| compound | symmetry | functional | remark | total magnetization per formula unit [μB] |
|---|---|---|---|---|
| Co1 Mn1 Sc1 | Amm2 | PBE | another spin order may be lower | 0.76 |